Ag3CrO4F (P-43m) / r2SCAN meta-GGA / avg. Bader vol. (Ag) 18.5 Å3 / avg. Bader vol. (Cr) 7.2 Å3 / avg. Bader vol. (O) 13.3 Å3 / avg. Bader vol. (F) 11.6 Å3